Simulation summary

According to r2SCAN meta-GGA, CsNi3S4 [P6/mmm] has a unit cell volume of 187.5 Å³, a number of formula units Z of 1 and a volume per atom of 23.44 Å³.
At the SevenNet-0 (machine-learned potential) level, B2 NiAl shows a cell volume V (Z = 1) of 24.04 Å³.
According to r2SCAN meta-GGA, L12 LiAl3 has a conventional cell volume (4 atoms) of 64.04 Å³.
According to OFR2, W2RuPt [Pmmm] has a volume of the unit cell of 59.50 Å³, a number of formula units Z of 1 and a volume per atom of 14.88 Å³.
At the r2SCAN+U level, NiFe5O9 [P-1] shows a unit-cell volume of 300.6 Å³ and a number of atoms in the cell of 30.
At the DFT (PBEsol) level, BaB2PbO6 [R-3] shows a unit-cell volume (hexagonal axes, Z = 3) of 410.2 Å³.
At the r2SCAN meta-GGA level, Na8BaO5 [P-3m1] shows a unit-cell volume (Z = 1) of 208.7 Å³.
According to HSE06 hybrid DFT, NaMgP [P63/mmc] has a volume of the unit cell (6 atoms) of 126.5 Å³.